rutile GeO2 in P4_2/mnm, -1.2% (001) biaxial strain
functional: rigid-ion Morse (force field)
E_strain: 4.422 meV per atom
half-trace of the in-plane stress tensor (compression negative): -6.435 GPa

cubic InF3 in Pm-3m, -1% (110) biaxial strain
functional: MACE-MPA-0+D3(BJ) (machine-learned potential)
E_strain: 1.324 meV per atom
half-trace of the in-plane stress tensor (compression negative): -1.169 GPa